Simulation summary

formula, method, remark, result
"cubic CdS(111)A/cubic GaAs(111)B, coincidence cell 3", r²SCAN+rVV10, -, work of separation 1.75 J/m²; shortest distance across 2.34 Å
"monoclinic Cu6Sn5(001)/cubic CoSi2(110), coincidence cell 2", r²SCAN+rVV10, -, work of separation 2.25 J/m²; shortest distance across 2.24 Å; contact potential -0.529 eV
hexagonal La(0001)/hexagonal Mo2GaC(0001), r²SCAN+rVV10, -, work of separation 3.40 J/m²; shortest distance across 2.97 Å; contact potential -1.29 eV
"orthorhombic Bi2S3(100)/cubic Si(110), coincidence cell 4", r²SCAN+rVV10, -, work of separation 1.26 J/m²; shortest distance across 2.17 Å; interface dipole -0.691 eV
rhombohedral GaGeTe(0001)/tetragonal BaTiO3(100), r²SCAN+rVV10, -, work of separation 0.344 J/m²; shortest distance across 3.21 Å; interface dipole -0.232 eV
orthorhombic MgSiN2(100)/tetragonal CuAlS2(101), r²SCAN+rVV10, -, work of separation 1.38 J/m²; shortest distance across 1.85 Å; interface dipole -1.29 eV
film of Au(111) on Ti-terminated tetragonal perovskite-type PbTiO3(100), r²SCAN+rVV10, this method failed a lab check: a work of adhesion's change between two substrates, work of separation 0.81 J/m²; work of adhesion (at most twice the metal's surface energy) 0.81 J/m²; contact angle 110 degrees
rhombohedral YOF(0001)/hexagonal WS2(0001), r²SCAN+rVV10, -, work of separation 0.276 J/m²; shortest distance across 3.00 Å; interface dipole 0.0278 eV